Calculated properties

| Compound | Symmetry | Method | Result |
|---|---|---|---|
| Na3Cr4O8 | R3m | PBE | cell volume (hexagonal axes) 477.9 Å³; number of atoms in the cell 45 |
| ordered Zr0.5Ti0.5FeIrIn | P-4m2, No. 115 | r2SCAN | cell volume (8 atoms) 124.2 Å³; volume per atom 15.53 Å³ |